DFT results

AgCuF3 [P-1]
functional: r²SCAN+U
unit cell volume: 248.8 Å³
number of formula units Z: 4

PtRhCo2 [R-3m]
functional: MACE-MPA-0 (machine-learned potential)
unit cell volume (hexagonal axes, 12 atoms): 160.4 Å³

Zr₈N₈TeSe₃ [Imm2]
functional: DFT-r2SCAN
conventional cell volume: 628.0 Å³
number of formula units Z: 2
volume per atom: 15.70 Å³

Pd₃PtLa₄ [Pmm2]
functional: SOGGA
unit cell volume: 192.9 Å³
number of formula units Z: 1
volume per atom: 24.12 Å³

AlPtCoRu [F-43m]
functional: DFT-r2SCAN
remark: doubtful
volume of the conventional unit cell (16 atoms): 220.4 Å³

AlGaN₂ [Cm]
functional: PET-MAD-S 1.6 (machine-learned potential)
volume of the unit cell: 261.5 Å³
number of formula units Z: 6

Hg₂Ag₂P₂Se₇S [P1]
functional: PET-OMAD-S+D3(BJ) (machine-learned potential)
unit-cell volume (14 atoms): 311.9 Å³

ZrHfS₂Se₂ [P3m1]
functional: PBE+D3(BJ)
unit cell volume: 137.8 Å³
number of formula units Z: 1
volume per atom: 22.97 Å³

K₅As₂O₄N₉ [P1]
functional: r²SCAN+rVV10
cell volume V (20 atoms): 353.8 Å³

MgB₂C₂ [Pnnm]
functional: DFT-r2SCAN
volume of the unit cell (10 atoms): 91.73 Å³

NaCl-type SnP
functional: PBE+D3(BJ)
volume of the unit cell (8 atoms): 172.3 Å³

WTa₂Si₆ [C222]
functional: DFT-PBE
unit cell volume (Z = 2): 258.4 Å³